Se6Sn3Tl2 [C2/m, No. 12] was studied in r²SCAN+rVV10, where its energy above hull equals 43 meV/atom, its cohesive energy equals 3.27 eV/atom, its states at Fermi level equals 0.53 per eV per atom, its unenhanced Sommerfeld coefficient equals 13.9 mJ/(mol K²), its density equals 6.58 g/cm³ and its formation energy with spin-orbit coupling equals -0.402 eV/atom.
Within r²SCAN+rVV10, InPSr3 [C2/m, No. 12] is found to have an energy above hull of 70 meV/atom, a cohesive energy of 3.22 eV/atom, a states at Fermi level of 0.33 per eV per atom, an unenhanced Sommerfeld coefficient of 3.90 mJ/(mol K²) and a density of 3.69 g/cm³.
Al5TaTi4 [P4/mmm, No. 123] was studied in r2SCAN, where its energy above hull equals 16 meV/atom, its cohesive energy equals 4.88 eV/atom, its states at Fermi level equals 0.70 per eV per atom, its unenhanced Sommerfeld coefficient equals 16.5 mJ/(mol K²), its density equals 5.21 g/cm³ and its formation energy with spin-orbit coupling equals -0.411 eV/atom.
LaRu2SiC [Cmcm] was studied in r2SCAN, where its energy above hull equals 0.0 meV/atom, its cohesive energy equals 6.37 eV/atom, its states at Fermi level equals 0.52 per eV per atom, its unenhanced Sommerfeld coefficient equals 6.15 mJ/(mol K²) and its density equals 7.88 g/cm³.
Within r2SCAN, AsS2Y4 [C2/m, No. 12] is found to have an energy above hull of 111 meV/atom, a cohesive energy of 5.33 eV/atom, a states at Fermi level of 0.45 per eV per atom, an unenhanced Sommerfeld coefficient of 7.35 mJ/(mol K²) and a density of 4.73 g/cm³.
Within r2SCAN, Al3Ba2Mg9 [C2/c, No. 15] is found to have an energy above hull of 20 meV/atom, a cohesive energy of 2.27 eV/atom, a states at Fermi level of 0.33 per eV per atom, an unenhanced Sommerfeld coefficient of 10.9 mJ/(mol K²) and a density of 2.70 g/cm³.
YTiAs [I4/mmm] was studied in r2SCAN, where its energy above hull equals 88 meV/atom, its cohesive energy equals 5.01 eV/atom, its states at Fermi level equals 0.60 per eV per atom, its unenhanced Sommerfeld coefficient equals 4.26 mJ/(mol K²) and its density equals 5.74 g/cm³.
CuPdPtTi [I-4m2, No. 119] was studied in r2SCAN, where its energy above hull equals 0.0 meV/atom, its cohesive energy equals 5.28 eV/atom, its states at Fermi level equals 0.43 per eV per atom, its unenhanced Sommerfeld coefficient equals 4.08 mJ/(mol K²), its density equals 12.12 g/cm³ and its formation energy with spin-orbit coupling equals -0.681 eV/atom.
Within r2SCAN, In6LaSn [Cmmm, No. 65] is found to have an energy above hull of 76 meV/atom, a cohesive energy of 2.93 eV/atom, a states at Fermi level of 0.51 per eV per atom, an unenhanced Sommerfeld coefficient of 9.68 mJ/(mol K²), a density of 7.27 g/cm³ and a formation energy with spin-orbit coupling of -0.234 eV/atom.
Within r2SCAN, LaNiSn3 [I4mm, No. 107] is found to have an energy above hull of 61 meV/atom, a cohesive energy of 4.20 eV/atom, a states at Fermi level of 0.26 per eV per atom, an unenhanced Sommerfeld coefficient of 3.10 mJ/(mol K²), a density of 7.64 g/cm³ and a formation energy with spin-orbit coupling of -0.524 eV/atom.
Within r2SCAN, N4Ni7Sr3 [Immm, No. 71] is found to have an energy above hull of 34 meV/atom, a cohesive energy of 4.46 eV/atom, a states at Fermi level of 0.35 per eV per atom, an unenhanced Sommerfeld coefficient of 11.6 mJ/(mol K²) and a density of 5.50 g/cm³.
Within r²SCAN+rVV10, PtSr4 [Cmce, No. 64] is found to have an energy above hull of 1 meV/atom, a cohesive energy of 3.21 eV/atom, a states at Fermi level of 0.64 per eV per atom, an unenhanced Sommerfeld coefficient of 7.55 mJ/(mol K²), a density of 4.02 g/cm³ and a formation energy with spin-orbit coupling of -0.405 eV/atom.
Within r2SCAN, BMgNi4 [P6/mmm, No. 191] is found to have an energy above hull of 100 meV/atom, a cohesive energy of 4.59 eV/atom, a states at Fermi level of 0.60 per eV per atom, an unenhanced Sommerfeld coefficient of 8.40 mJ/(mol K²) and a density of 6.58 g/cm³.
Within r2SCAN, Ti2PtN [R-3m] is found to have an energy above hull of 78 meV/atom, a cohesive energy of 6.36 eV/atom, a states at Fermi level of 0.52 per eV per atom, an unenhanced Sommerfeld coefficient of 4.92 mJ/(mol K²), a density of 9.99 g/cm³ and a formation energy with spin-orbit coupling of -1.392 eV/atom.
Ir5Nb4Zn [P4/mmm, No. 123] was studied in r2SCAN, where its energy above hull equals 47 meV/atom, its cohesive energy equals 6.82 eV/atom, its states at Fermi level equals 0.71 per eV per atom, its unenhanced Sommerfeld coefficient equals 16.7 mJ/(mol K²), its density equals 15.06 g/cm³ and its formation energy with spin-orbit coupling equals -0.527 eV/atom.
RhTa8 [I4/mmm, No. 139] was studied in r2SCAN, where its energy above hull equals 2 meV/atom, its cohesive energy equals 7.84 eV/atom, its states at Fermi level equals 0.81 per eV per atom, its unenhanced Sommerfeld coefficient equals 17.10 mJ/(mol K²), its density equals 16.39 g/cm³ and its formation energy with spin-orbit coupling equals -0.168 eV/atom.